First-principles data

Crystal	Symmetry	Theory	Remark	Result
Ti2V4Al3C3 (titanium vanadium aluminum carbide)	C2/c	r2SCAN	-	V–C nearest-neighbor distance 2.01 Å; Ti–C nearest-neighbor distance 2.10 Å; V–Al nearest-neighbor distance 2.75 Å
La2Mn2O7	Fd-3m	r²SCAN+U	-	μ_Mn 2.80 μB
Hf6ZnAg5	Cmm2	r²SCAN+rVV10	-	V/N 18.9 A^3/atom
Ba8Sn2P (barium tin phosphide)	C2/m	r2SCAN	-	Ba 5p electron count per atom (filled states) 6.0; occupied Ba 5p band centre relative to EF -14.44 eV; Sn 5s electron count per atom (filled states) 1.7; occupied Sn 5s band centre relative to EF -6.52 eV; Sn 5p electron count per atom (filled states) 4.3; occupied Sn 5p band centre relative to EF -1.17 eV
TiC(100) on a SiC2N4(100) substrate	-	r²SCAN+rVV10	this method failed a lab check: work of separation	work per unit area to separate the interface into two free surfaces 1.18 J m⁻²
L12 LaPb3	Pm-3m	PBEsol + spin-orbit coupling	-	resistivity temperature coefficient α at room temperature 0.34 % per K; ρ(77 K) 9.6 micro-ohm cm; 300 K resistivity of a 8 nm line along the most conductive of the three axes 59 micro-ohm cm; current-weighted MFP at room temperature 3.6 nm; Drude momentum relaxation time at room temperature 4.6 fs; Wiedemann–Franz electronic thermal conductivity at room temperature 17 W/m·K
Na3Mg2NpS6	C2/m	r2SCAN	-	average electron effective mass 6.60 m₀
KNaHfS3 (potassium sodium hafnium sulfide)	C2/m	r2SCAN	-	absolute value of eQV_zz/h at the hafnium nucleus 174 MHz; highest Hf NQR frequency 37.2 MHz
SnSbBS4	P21	r²SCAN + spin-orbit coupling	-	thermoelectric power of the undoped crystal along its lowest-resistivity direction at 900 K -760 μV/K; zero-doping Seebeck coefficient at 900 K in the second most conductive principal direction 81 μV/K; Seebeck coeff. (intrinsic, 3rd most conductive direction, 900 K) -474 μV/K
C16H38Cl2CuN6O8	P-1	r²SCAN+rVV10	-	energy above the convex hull 391 meV per atom; cohesive energy Ec 3.99 eV per atom; ρ 1.64 g cm⁻³
RbNbO3 (rubidium niobium oxide)	P4mm	HSE06	-	calculated band-gap energy 3.06 eV
C17H12ClN3O5	P-1	r²SCAN+rVV10	-	energy above the convex hull 397 meV per atom; cohesive energy Ec 5.11 eV per atom; ρ 1.60 g cm⁻³